Simulation summary

formula  space group  method  remark  result
monolayer MoTe2 on Ag(100)  -  r2SCAN+rVV10 with HSE06 band edges  this method failed a lab check: a barrier's change between two contacts, against spectra  electron barrier 0.460 eV; hole barrier 0.916 eV
B5H11  P2_1/c  r2SCAN+rVV10 shifted to the HSE06 gap  -  refractive index at long wavelengths 1.65; electronic permittivity 2.72; refractive index at 589 nm 1.67; birefringence at long wavelengths 0.092; birefringence at 589 nm 0.101; Abbe number 43